Crystal & Symmetry & Method & Result \\
\hline
hexagonal Nb3Re2N4 & P6_3/mmc, hexagonal & r2SCAN meta-GGA & G 229 GPa; Young's modulus E 567 GPa \\
orthorhombic Hf2Ga3Al & Cmmm, orthorhombic & r2SCAN meta-GGA & G 72.2 GPa; Young's modulus E 179 GPa; Poisson's ratio (μ) 0.24; density ρ 9.54 g/cm3; B 115 GPa; universal anisotropic index 0.10 \\
NaBiO2 & C2/c & r2SCAN+rVV10 & G 26 GPa; Young's modulus E 67 GPa \\
triclinic Cu2(SeO2)(SeO4)2 & P1, triclinic & r2SCAN+U+rVV10 & G 18 GPa; Young's modulus E 45 GPa \\
orthorhombic CaBi2S4 & Cmcm, orthorhombic & r2SCAN+rVV10 & G 27.0 GPa; Young's modulus E 71.0 GPa; Poisson's ratio (μ) 0.32; density ρ 5.58 g/cm3; B 64.9 GPa; universal anisotropic index 0.89 \\
orthorhombic Dy2Rh3Ge5 & Ibam, orthorhombic & r2SCAN meta-GGA & G 42.0 GPa; Young's modulus E 114 GPa; Poisson's ratio (μ) 0.36; density ρ 9.39 g/cm3; B 137 GPa; universal anisotropic index 1.6 \\
AlAsO4 & I41md & r2SCAN+rVV10 & G 154 GPa; Young's modulus E 379 GPa \\
hexagonal FeAl6Ge2 & P-62m, hexagonal & r2SCAN meta-GGA & G 53.9 GPa; Young's modulus E 136 GPa; Poisson's ratio (μ) 0.26; density ρ 4.24 g/cm3; B 92.1 GPa; universal anisotropic index 0.11 \\